Calculated properties

[PBEsol+DMFT] AuMn2N [R-3m, No. 166], (11-20)-oriented surface, film thickness 4.3 Å: maximum PM-phase persistent d-shell moment = 3.709 Bohr magnetons, largest instantaneous d-electron local moment = 3.862 Bohr magnetons
[PBEsol+DMFT] As2BaCrCu [I-4m2, No. 119], (100)-oriented surface, film thickness 4.1 Å: maximum PM-phase persistent d-shell moment = 3.576 Bohr magnetons, largest instantaneous d-electron local moment = 3.780 Bohr magnetons
[PBEsol+DMFT] CrCo4Ga3 [P4/mmm], neutral Co-on-Cr antisite, 32-atom cell: maximum PM-phase persistent d-shell moment = 2.114 Bohr magnetons, largest instantaneous d-electron local moment = 2.806 Bohr magnetons
[PBEsol+DMFT] LiO3Ru [R-3m, No. 166]: maximum PM-phase persistent d-shell moment = 0.299 Bohr magnetons, largest instantaneous d-electron local moment = 1.612 Bohr magnetons, effective mass enhancement = 1.275
[PBEsol+DMFT] Co6TaTi5 [Cmmm, No. 65], pressurized to 20 GPa: maximum PM-phase persistent d-shell moment = 0.252 Bohr magnetons, largest instantaneous d-electron local moment = 1.632 Bohr magnetons, effective mass enhancement = 1.339
[PBEsol+DMFT] Co2Pd2Ni5 [C2/m]: maximum PM-phase persistent d-shell moment = 1.648 Bohr magnetons, largest instantaneous d-electron local moment = 1.890 Bohr magnetons
[PBEsol+DMFT] AuCo2In3Ni4 [Pm, No. 6], +0.75% equibiaxial strain in (001): maximum PM-phase persistent d-shell moment = 1.676 Bohr magnetons, largest instantaneous d-electron local moment = 1.891 Bohr magnetons
[PBEsol+DMFT] CCr2N [P-6m2, No. 187], superlattice period 1 + 1: maximum PM-phase persistent d-shell moment = 0.215 Bohr magnetons, largest instantaneous d-electron local moment = 1.886 Bohr magnetons, effective mass enhancement = 1.350
[PBEsol+DMFT] Cu4NiSi2S7 [C2]: maximum PM-phase persistent d-shell moment = 0.787 Bohr magnetons, largest instantaneous d-electron local moment = 1.068 Bohr magnetons
[PBEsol+DMFT] Cr3Rb3S5Te [Cm, No. 8]: maximum PM-phase persistent d-shell moment = 3.204 Bohr magnetons, largest instantaneous d-electron local moment = 3.401 Bohr magnetons
[PBEsol+DMFT] As2FePdSr [F222, No. 22], under uniaxial strain of +0.8% in the [001] direction: maximum PM-phase persistent d-shell moment = 1.959 Bohr magnetons, largest instantaneous d-electron local moment = 2.399 Bohr magnetons
[PBEsol+DMFT] Al10NbW [P312, No. 149]: maximum PM-phase persistent d-shell moment = 0.163 Bohr magnetons, largest instantaneous d-electron local moment = 1.752 Bohr magnetons, effective mass enhancement = 1.041
[PBEsol+DMFT] Co5W [Amm2, No. 38], lattice parameters set to WIr5 values: maximum PM-phase persistent d-shell moment = 1.474 Bohr magnetons, largest instantaneous d-electron local moment = 1.856 Bohr magnetons, effective mass enhancement = 3.885
[PBEsol+DMFT] C3Mo2Ti2 [R-3m, No. 166]: maximum PM-phase persistent d-shell moment = 0.103 Bohr magnetons, largest instantaneous d-electron local moment = 1.726 Bohr magnetons, effective mass enhancement = 1.115
[PBEsol+DMFT] CoHfPt2 [I4/mmm, No. 139], (100)-oriented surface, film thickness 7.8 Å: maximum PM-phase persistent d-shell moment = 1.815 Bohr magnetons, largest instantaneous d-electron local moment = 1.950 Bohr magnetons
[PBEsol+DMFT] BaFNiP [P4/nmm, No. 129], +1.6% equibiaxial strain in (001): maximum PM-phase persistent d-shell moment = 0.037 Bohr magnetons, largest instantaneous d-electron local moment = 0.917 Bohr magnetons, effective mass enhancement = 1.117
[PBEsol+DMFT] VS [Pnma], (110) surface, 4.1 Å film: maximum PM-phase persistent d-shell moment = 0.594 Bohr magnetons, largest instantaneous d-electron local moment = 1.963 Bohr magnetons, effective mass enhancement = 1.574
[PBEsol+DMFT] FeMnMoZn [F-43m, No. 216]: maximum PM-phase persistent d-shell moment = 0.992 Bohr magnetons, largest instantaneous d-electron local moment = 2.179 Bohr magnetons, effective mass enhancement = 1.807
[PBEsol+DMFT] Ca2Co2NSi [Immm, No. 71], -1% equibiaxial strain in (010): maximum PM-phase persistent d-shell moment = 0.207 Bohr magnetons, largest instantaneous d-electron local moment = 1.401 Bohr magnetons, effective mass enhancement = 1.420
[PBEsol+DMFT] Sr2CuO3 [Immm], -1.5% biaxial strain in the (100) plane: maximum PM-phase persistent d-shell moment = 0.130 Bohr magnetons, largest instantaneous d-electron local moment = 0.760 Bohr magnetons, effective mass enhancement = 1.589
[PBEsol+DMFT] CoRu2Sc3 [P4/mmm, No. 123]: maximum PM-phase persistent d-shell moment = 0.191 Bohr magnetons, largest instantaneous d-electron local moment = 1.415 Bohr magnetons, effective mass enhancement = 1.203
[PBEsol+DMFT] Co2FeSi [Fm-3m]: maximum PM-phase persistent d-shell moment = 2.481 Bohr magnetons, largest instantaneous d-electron local moment = 2.696 Bohr magnetons
[PBEsol+DMFT] Zr2FeIr2CoAl2 [P-4m2], +1.5% uniaxial strain along [001], other dimensions held: maximum PM-phase persistent d-shell moment = 0.636 Bohr magnetons, largest instantaneous d-electron local moment = 1.714 Bohr magnetons, effective mass enhancement = 1.923
[PBEsol+DMFT] ZrNbP [I4/mmm]: maximum PM-phase persistent d-shell moment = 0.000 Bohr magnetons, largest instantaneous d-electron local moment = 1.685 Bohr magnetons, effective mass enhancement = 1.034
[PBEsol+DMFT] FeNi4Pt [Pmmm, No. 47]: maximum PM-phase persistent d-shell moment = 2.517 Bohr magnetons, largest instantaneous d-electron local moment = 2.760 Bohr magnetons
[PBEsol+DMFT] Ag2Cr2NiSe6 [C2/m, No. 12], neutral antisite Ni on the Cr sublattice, supercell of 33 atoms: maximum PM-phase persistent d-shell moment = 3.290 Bohr magnetons, largest instantaneous d-electron local moment = 3.505 Bohr magnetons
[PBEsol+DMFT] L21 Co2FeGe, +1.6% strain along the [111] axis, no transverse cell relaxation: maximum PM-phase persistent d-shell moment = 2.589 Bohr magnetons, largest instantaneous d-electron local moment = 2.773 Bohr magnetons
[PBEsol+DMFT] IrMg4RhSn2 [P-6m2, No. 187], Co dopant on a Rh site, site fraction 1/4: maximum PM-phase persistent d-shell moment = 0.344 Bohr magnetons, largest instantaneous d-electron local moment = 1.348 Bohr magnetons
[PBEsol+DMFT] Al2Pt2Rh [P-3m1, No. 164]: maximum PM-phase persistent d-shell moment = 0.000 Bohr magnetons, largest instantaneous d-electron local moment = 1.092 Bohr magnetons, effective mass enhancement = 1.040
[PBEsol+DMFT] Hf2MoSe3Te3 [P3m1, No. 156]: maximum PM-phase persistent d-shell moment = 0.337 Bohr magnetons, largest instantaneous d-electron local moment = 1.917 Bohr magnetons, effective mass enhancement = 1.167